Computed values

Crystal & Symmetry & Method & Volume of the conventional unit cell (Z = 4) [Å³] & Volume per atom [Å³] \\
\hline
HfCuAl & Immm & DFT-PBEsol & 192.7 & 16.06 \\